First-principles data

At the r2SCAN with HSE06 band edges level, a native Zn interstitial (Zn_i) in Ca2ZnO3 in Cmc21 (remark: further charges may be stable) shows an unpaired electron count at charge +2 of 0.00, an unpaired electron count at charge +1 of 1 and an unpaired electron count at charge 0 of 0.00.

At the r2SCAN meta-GGA level, Sc3PdGa2AlGe2 in Amm2 shows a rigidity modulus of 58.9 GPa, a Young's modulus (Y) of 149 GPa, a Poisson's ratio σ of 0.26, a density ρ of 5.86 g/cm³, a K of 105 GPa and an elastic anisotropy index Aᵁ of 0.40.

At the r2SCAN meta-GGA level, Ca2Rh5ZnP2 in P4/mbm shows a real relative permittivity (n² − k²) at 633 nm of 0.41 and an ε″(633 nm) of 21.

According to r2SCAN+rVV10, GeS4 in C2 has a net spin moment of 0.00 μB per atom.